Calculated properties

bismuth selenide (P2_1/m, monoclinic), evaluated at temperature T = 300 K by r2SCAN+rVV10 → size of cubic forces relative to harmonic forces in per cent for classical thermal motion 20, four-phonon percentage of the total scattering rate of heat-carrying phonons 8, coherence contribution to lattice thermal conductivity in percent 13
Ta2PdSe2S4 (C2/m, monoclinic), evaluated at temperature T = 600 K by r2SCAN+rVV10 → size of cubic forces relative to harmonic forces in per cent for classical thermal motion 22, four-phonon percentage of the total scattering rate of heat-carrying phonons 11, coherence contribution to lattice thermal conductivity in percent 2
Bi2Ge3O9 (P6_3/m, hexagonal), evaluated at temperature T = 300 K by DFT-r2SCAN → size of cubic forces relative to harmonic forces in per cent for classical thermal motion 15
sodium iron arsenide (P4/nmm, tetragonal), evaluated at temperature T = 300 K by DFT-r2SCAN → size of cubic forces relative to harmonic forces in per cent for classical thermal motion 22, four-phonon percentage of the total scattering rate of heat-carrying phonons 16, coherence contribution to lattice thermal conductivity in percent 2
SrLa2Te4 (I-42d), at 600 K by r2SCAN+rVV10 → size of cubic forces relative to harmonic forces in per cent for classical thermal motion 25, four-phonon percentage of the total scattering rate of heat-carrying phonons 14, coherence contribution to lattice thermal conductivity in percent 29
Lu2ZrO5 (Cmcm, orthorhombic), evaluated at temperature T = 300 K by DFT-r2SCAN → size of cubic forces relative to harmonic forces in per cent for classical thermal motion 14, four-phonon percentage of the total scattering rate of heat-carrying phonons 6, coherence contribution to lattice thermal conductivity in percent 2
strontium diselenite (P-1, triclinic), evaluated at temperature T = 300 K by DFT-r2SCAN → size of cubic forces relative to harmonic forces in per cent for classical thermal motion 16, four-phonon percentage of the total scattering rate of heat-carrying phonons 11, coherence contribution to lattice thermal conductivity in percent 21
Li4TaN3 (Ibca, orthorhombic), evaluated at temperature T = 300 K by DFT-r2SCAN → size of cubic forces relative to harmonic forces in per cent for classical thermal motion 17, four-phonon percentage of the total scattering rate of heat-carrying phonons 5, coherence contribution to lattice thermal conductivity in percent 9